Simulation summary

formula & space group & theory & smallest supercell area lattice-matched to diamond(001) within 2% [Å²] & epitaxial strain on diamond(001) (best simple lattice match) [%] \\
\hline
Zr₆CoBi₂ & P6̄2m & DFT-r2SCAN & 203 & 10.0 \\